Formula	Symmetry	Functional	Result
alpha-calcium metal	-	r²SCAN	unit cell volume 173.0 Å³; number of atoms in the cell 4
Ir8Lu3MgSc4	No. 123	r²SCAN	unit cell volume (16 atoms) 273.3 Å³
AlIrTiW	No. 216	r²SCAN	unit cell volume 240.9 Å³; number of formula units Z 4
YCo2	P4/nmm	PBE	unit cell volume 104.8 Å³; number of atoms in the cell 6